ZrP₂O₆ [R3̄] | r²SCAN, harmonic | r2SCAN first phonon gap ω_top/ω_bottom (no gap = 1): 1.08 | zero-point energy (r2SCAN): 89.9 meV/atom | harmonic vibrational entropy at 298 K from r2SCAN: 154.8 J/(mol K) | r²SCAN-calculated harmonic lattice heat capacity C_v at 298 K: 148.5 J/(mol K)
Sc₃BN [P3m1] | r²SCAN, harmonic | r2SCAN first phonon gap ω_top/ω_bottom (no gap = 1): 1.06 | zero-point energy (r2SCAN): 57.8 meV/atom | harmonic vibrational entropy at 298 K from r2SCAN: 98.5 J/(mol K)
Hf₄Cs₈AsF₂₁ [P3m1] | r²SCAN, harmonic | r2SCAN first phonon gap ω_top/ω_bottom (no gap = 1): 1.03 | zero-point energy (r2SCAN): 36.0 meV/atom | harmonic vibrational entropy at 298 K from r2SCAN: 1285 J/(mol K)
CdZnC₂O₆ [P1̄] | r²SCAN, harmonic | r2SCAN first phonon gap ω_top/ω_bottom (no gap = 1): 1.79 | zero-point energy (r2SCAN): 101.2 meV/atom | harmonic vibrational entropy at 298 K from r2SCAN: 179 J/(mol K)
ZnSe | r²SCAN, harmonic | r2SCAN first phonon gap ω_top/ω_bottom (no gap = 1): 1 | zero-point energy (r2SCAN): 28.7 meV/atom | harmonic vibrational entropy at 298 K from r2SCAN: 72.0 J/(mol K); vs experiment: standard entropy = 16.8 cal/(mol K) (298 K)
PbBaF₄ [R3̄m] | r²SCAN, harmonic | r2SCAN first phonon gap ω_top/ω_bottom (no gap = 1): 1.18 | zero-point energy (r2SCAN): 30.7 meV/atom | harmonic vibrational entropy at 298 K from r2SCAN: 212.4 J/(mol K)
PtLiH [P4/mmm], element: H | r²SCAN, harmonic | r2SCAN first phonon gap ω_top/ω_bottom (no gap = 1): 1.89 | zero-point energy (r2SCAN): 91.3 meV/atom | harmonic vibrational entropy at 298 K from r2SCAN: 59.1 J/(mol K) | mean vibration frequency of hydrogen atoms with the r²SCAN meta-GGA: 994 1/cm | H-sublattice mean force constant at the r2SCAN level: 63 N/m | r2SCAN rms vibrational amplitude of H per Cartesian direction at 0 K: 0.1357 Å
SnBaLi₂ [Fm3̄m] | r²SCAN, harmonic | r2SCAN first phonon gap ω_top/ω_bottom (no gap = 1): 2.3 | zero-point energy (r2SCAN): 29.3 meV/atom | harmonic vibrational entropy at 298 K from r2SCAN: 152.4 J/(mol K)
Li₂O₂ [P6̄2m] | r²SCAN, harmonic | r2SCAN first phonon gap ω_top/ω_bottom (no gap = 1): 1.26 | zero-point energy (r2SCAN): 74.3 meV/atom | harmonic vibrational entropy at 298 K from r2SCAN: 60.0 J/(mol K); vs experiment: Li2O2 (P63/mmc): standard entropy = 13.5 cal/(mol K) (298 K)
Re₄LaGe₂ [Cmmm], element: Ge | r²SCAN, harmonic | r2SCAN first phonon gap ω_top/ω_bottom (no gap = 1): 1 | zero-point energy (r2SCAN): 29.7 meV/atom | harmonic vibrational entropy at 298 K from r2SCAN: 236.6 J/(mol K) | mean vibration frequency of germanium atoms with the r²SCAN meta-GGA: 192 1/cm | Ge-sublattice mean force constant at the r2SCAN level: 166 N/m | r2SCAN rms vibrational amplitude of Ge per Cartesian direction at 0 K: 0.0363 Å
SrPdH3 [Pm-3m] | r²SCAN, harmonic | r2SCAN first phonon gap ω_top/ω_bottom (no gap = 1): 1.72 | zero-point energy (r2SCAN): 100.9 meV/atom | harmonic vibrational entropy at 298 K from r2SCAN: 88.5 J/(mol K)
AlBaGeH [P3m1] | r²SCAN, harmonic | r2SCAN first phonon gap ω_top/ω_bottom (no gap = 1): 1.26 | maximum phonon frequency (r2SCAN): 1389 1/cm | lowest Γ-point optical phonon wavenumber from r2SCAN (negative values denote imaginary modes): 108 1/cm | r²SCAN-calculated harmonic lattice heat capacity C_v at 298 K: 75.2 J/(mol K) | mean vibration frequency of barium atoms with the r²SCAN meta-GGA: 90 1/cm | r2SCAN rms vibrational amplitude of Ba per Cartesian direction at 298 K: 0.094 Å